- HfMoN2 in P-3m1: PET-OMat-S (machine-learned potential) unit cell volume (Z = 1) 44.16 Å³
- copper gallium silicide (CuGaSi) in P4$_2$/mmc, tetragonal: PET-OMat-S (machine-learned potential) unit cell volume 97.11 Å³, number of formula units Z 2
- Ba-Sr-Pd compound BaSr$_2$Pd in Cmcm, orthorhombic: DFT (PBEsol) cell volume (16 atoms) 622.2 Å³
- GaAl$_2$BP$_4$ in P3m1, trigonal: GFN1-xTB (tight binding) cell volume V 154.9 Å³, number of formula units Z 1
- Sc4Mn4Pb3Si in I4mm: r2SCAN+rVV10 unit cell volume (24 atoms) 491.7 Å³
- SnClF in Pnma, orthorhombic: HSE06+D3 conventional cell volume 263.9 Å³, number of atoms in the cell 12
- CSn3 in P3m1: hybrid DFT (HSE06) cell volume (12 atoms) 278.0 Å³
- Eu$_9$MgB$_{20}$O$_{41}$S$_2$ in P6$_3$/m, hexagonal: r2SCANh unit cell volume 1473 Å³, number of formula units Z 2, volume per atom 10.09 Å³
- triclinic C12H12Br2Cl2AgN2 in P-1, No. 2: rVV10 unit cell volume (31 atoms) 379.8 Å³
- Sc2TiGeN2 in P63/mmc: DFT (r2SCAN) unit-cell volume 157.7 Å³, number of atoms in the cell 12, volume per atom 13.14 Å³
- Ta-Nb-Ru compound TaNbRu$_2$ in Imma, orthorhombic: PET-OMAD-S (machine-learned potential) volume of the conventional unit cell 247.2 Å³, number of formula units Z 4, volume per atom 15.45 Å³
- Ca$_{48}$AlGe$_7$O$_{64}$ in Fm$\bar{3}$m, cubic: DFT (r2SCAN) volume of the unit cell 6638 Å³, number of formula units Z 4
- TaPbS2 in P63/mmc: DFT (r2SCAN) unit cell volume (8 atoms) 174.9 Å³
- L11 CoPt in R$\bar{3}$m, rhombohedral: DFT (r2SCAN) unit cell volume (hexagonal axes) 80.34 Å³, number of atoms in the cell 6
- niobium molybdenum arsenide (NbMoAs$_2$) in P2$_1$/m, monoclinic: DFT (r2SCAN) cell volume (Z = 2) 137.3 Å³
- Hf4Si4TeS3 in I4mm: PET-OMat-S (machine-learned potential) (remark: doubtful: it relaxed to a cell whose proportions differ from the given one's by over 8%) volume of the unit cell (24 atoms) 467.8 Å³
- Cu$_2$GeSeTe$_2$ in Cm, monoclinic: DFT (PBEsol) unit cell volume (Z = 2) 293.4 Å³
- MgAs$_2$Cl$_2$ in R$\bar{3}$m, rhombohedral: HSE06+D3 unit cell volume (hexagonal axes) 343.5 Å³, number of atoms in the cell 15
- cadmium sulfide (CdS) in P3m1, trigonal: MACE-MPA-0 (machine-learned potential) unit cell volume 736.7 Å³, number of atoms in the cell 28
- CaRh3InGe in P-6m2: MS-PBEl conventional cell volume (Z = 1) 111.5 Å³, volume per atom 18.59 Å³
- Nb$_5$SeO in Cmmm, orthorhombic: HSE06+D3(BJ) (remark: doubtful: it relaxed to a cell whose proportions differ from the given one's by over 8%) cell volume (28 atoms) 445.1 Å³, volume per atom 15.90 Å³
- PbFe2SnO6 in R3: DFT (PBEsol) unit-cell volume (hexagonal axes, 30 atoms) 354.2 Å³
- tungsten nickel phosphide (WNiP) in P$\bar{6}$2m, hexagonal: DFT (r2SCAN) cell volume V (Z = 3) 109.4 Å³
- Hf-Ni-Au compound Hf$_4$Ni$_3$Au in Pm, monoclinic: DFT (PBEsol) conventional cell volume (Z = 1) 133.9 Å³, volume per atom 16.73 Å³